{"compound": "K2Pu2Cl7", "space_group": "Cmmm", "method": "r2SCAN+U", "mean Bader basin volume V_Bader of K [Å³]": 21.8, "mean Bader basin volume V_Bader of Pu [Å³]": 22.4, "mean Bader basin volume V_Bader of Cl [Å³]": 33.5}